Computed values

According to r2SCAN meta-GGA, intermetallic La2Ru2In (Immm, orthorhombic) has a reflectance (450 nm) of 55 %, a reflectance (550 nm) of 53 %, a reflectance (633 nm) of 55 % and a reflectance (650 nm) of 55 %.
At the r2SCAN meta-GGA level, intermetallic Nb3Rh2Ir (P4/mmm, tetragonal) shows a reflectance (450 nm) of 62 %, a reflectance (550 nm) of 61 %, a reflectance (633 nm) of 58 % and a reflectance (650 nm) of 57 %.
According to r2SCAN meta-GGA, the rhodium tin sulfide Rh2SnS3 (P-3m1, trigonal) has a reflectance (450 nm) of 47 %, a reflectance (550 nm) of 47 %, a reflectance (633 nm) of 47 % and a reflectance (650 nm) of 46 %.
At the r2SCAN meta-GGA level, intermetallic V6CrSn (Pm-3, cubic) shows a reflectance (450 nm) of 56 %, a reflectance (550 nm) of 62 %, a reflectance (633 nm) of 63 % and a reflectance (650 nm) of 63 %.
At the r2SCAN meta-GGA level, intermetallic MoMn4Ga (F-43m, cubic) shows a reflectance (450 nm) of 58 %, a reflectance (550 nm) of 62 %, a reflectance (633 nm) of 65 % and a reflectance (650 nm) of 64 %.
According to r2SCAN meta-GGA, intermetallic Sc2TaRh9 (P4/mmm, tetragonal) has a reflectance (450 nm) of 52 %, a reflectance (550 nm) of 59 %, a reflectance (633 nm) of 67 % and a reflectance (650 nm) of 69 %.
At the r2SCAN meta-GGA level, intermetallic CaYMgIn (F-43m, cubic) shows a reflectance (450 nm) of 58 %, a reflectance (550 nm) of 54 %, a reflectance (633 nm) of 57 % and a reflectance (650 nm) of 56 %.
According to r2SCAN meta-GGA, intermetallic Ta2Fe3Al (P6_3/mmc, hexagonal) has a reflectance (450 nm) of 55 %, a reflectance (550 nm) of 55 %, a reflectance (633 nm) of 60 % and a reflectance (650 nm) of 60 %.
According to r2SCAN meta-GGA, intermetallic Ca5Rh2Zn5 (C2/m, monoclinic) has a reflectance (450 nm) of 55 %, a reflectance (550 nm) of 57 %, a reflectance (633 nm) of 58 % and a reflectance (650 nm) of 59 %.
According to r2SCAN meta-GGA, intermetallic MgRhCu (Imma, orthorhombic) has a reflectance (450 nm) of 58 %, a reflectance (550 nm) of 59 %, a reflectance (633 nm) of 62 % and a reflectance (650 nm) of 63 %.
At the r²SCAN+rVV10 level, the yttrium zinc antimonide Y2ZnSb (Amm2, orthorhombic) shows a reflectance (450 nm) of 38 %, a reflectance (550 nm) of 36 %, a reflectance (633 nm) of 39 % and a reflectance (650 nm) of 39 %.
At the r2SCAN meta-GGA level, FeNi2Al4 (R-3m) shows a reflectance (450 nm) of 39 %, a reflectance (550 nm) of 52 %, a reflectance (633 nm) of 57 % and a reflectance (650 nm) of 57 %.
According to r2SCAN meta-GGA, the yttrium nickel phosphide YNiP (P-6m2, hexagonal) has a reflectance (450 nm) of 26 %, a reflectance (550 nm) of 41 %, a reflectance (633 nm) of 56 % and a reflectance (650 nm) of 57 %.
According to r2SCAN meta-GGA, CaNiRu (Imma) has a reflectance (450 nm) of 59 %, a reflectance (550 nm) of 63 %, a reflectance (633 nm) of 64 % and a reflectance (650 nm) of 64 %.
According to r2SCAN meta-GGA, the calcium lutetium tin oxide Ca2Lu2Sn2O (I4/mmm, tetragonal) has a reflectance (450 nm) of 44 %, a reflectance (550 nm) of 41 %, a reflectance (633 nm) of 36 % and a reflectance (650 nm) of 36 %.
According to r2SCAN meta-GGA, Ta3AsS3 (P6_3/m, hexagonal) has a reflectance (450 nm) of 41 %, a reflectance (550 nm) of 41 %, a reflectance (633 nm) of 39 % and a reflectance (650 nm) of 39 %.
At the r2SCAN meta-GGA level, the tantalum cobalt phosphide TaCoP2 (Pnma, orthorhombic) shows a reflectance (450 nm) of 45 %, a reflectance (550 nm) of 46 %, a reflectance (633 nm) of 45 % and a reflectance (650 nm) of 45 %.
According to r2SCAN meta-GGA, the lanthanum platinum silicide LaPt5Si2 (Immm, orthorhombic) has a reflectance (450 nm) of 49 %, a reflectance (550 nm) of 50 %, a reflectance (633 nm) of 54 % and a reflectance (650 nm) of 53 %.
At the r2SCAN meta-GGA level, intermetallic Y2ScAl3 (P4/mmm, tetragonal) shows a reflectance (450 nm) of 57 %, a reflectance (550 nm) of 62 %, a reflectance (633 nm) of 60 % and a reflectance (650 nm) of 60 %.
According to r2SCAN meta-GGA, intermetallic YMgPtZn (F-43m, cubic) has a reflectance (450 nm) of 28 %, a reflectance (550 nm) of 43 %, a reflectance (633 nm) of 69 % and a reflectance (650 nm) of 71 %.
According to r2SCAN meta-GGA, CeCo4B4-type DyRh4B4 has a reflectance (450 nm) of 53 %, a reflectance (550 nm) of 51 %, a reflectance (633 nm) of 53 % and a reflectance (650 nm) of 55 %.
At the r2SCAN meta-GGA level, ScNbRh2 (P4/mmm) shows a reflectance (450 nm) of 48 %, a reflectance (550 nm) of 56 %, a reflectance (633 nm) of 60 % and a reflectance (650 nm) of 60 %.
According to r2SCAN meta-GGA, intermetallic WCrFeAl (F-43m, cubic) has a reflectance (450 nm) of 57 %, a reflectance (550 nm) of 56 %, a reflectance (633 nm) of 56 % and a reflectance (650 nm) of 56 %.
At the r2SCAN meta-GGA level, Ti2Ru5B4 (Pbam) shows a reflectance (450 nm) of 54 %, a reflectance (550 nm) of 52 %, a reflectance (633 nm) of 51 % and a reflectance (650 nm) of 52 %.
At the r2SCAN meta-GGA level, Sc2Ru5GeSi2 (P4/mbm, tetragonal) shows a reflectance (450 nm) of 50 %, a reflectance (550 nm) of 44 %, a reflectance (633 nm) of 44 % and a reflectance (650 nm) of 43 %.
At the r2SCAN meta-GGA level, Sr2Ni3PtSn4 (P-4m2) shows a reflectance (450 nm) of 43 %, a reflectance (550 nm) of 51 %, a reflectance (633 nm) of 58 % and a reflectance (650 nm) of 59 %.
According to r2SCAN meta-GGA, the strontium nickel palladium nitride Sr2NiPdN (P4/mmm, tetragonal) has a reflectance (450 nm) of 51 %, a reflectance (550 nm) of 50 %, a reflectance (633 nm) of 47 % and a reflectance (650 nm) of 47 %.
At the r²SCAN+rVV10 level, Cs2Tl2Te2Se (C2/m, monoclinic) shows a reflectance (450 nm) of 22 %, a reflectance (550 nm) of 31 %, a reflectance (633 nm) of 48 % and a reflectance (650 nm) of 49 %.
At the r2SCAN meta-GGA level, the yttrium platinum silicide YPt3Si (I4mm, tetragonal) shows a reflectance (450 nm) of 55 %, a reflectance (550 nm) of 52 %, a reflectance (633 nm) of 55 % and a reflectance (650 nm) of 56 %.
At the r2SCAN meta-GGA level, intermetallic BaPdPtSn (R3m, rhombohedral) shows a reflectance (450 nm) of 40 %, a reflectance (550 nm) of 48 %, a reflectance (633 nm) of 50 % and a reflectance (650 nm) of 51 %.
According to r2SCAN meta-GGA, intermetallic Mg4Ag5Ga2 (P2/m, monoclinic) has a reflectance (450 nm) of 78 %, a reflectance (550 nm) of 78 %, a reflectance (633 nm) of 76 % and a reflectance (650 nm) of 75 %.
At the r2SCAN meta-GGA level, Rh6Ge2Si (P-62m) shows a reflectance (450 nm) of 52 %, a reflectance (550 nm) of 55 %, a reflectance (633 nm) of 64 % and a reflectance (650 nm) of 64 %.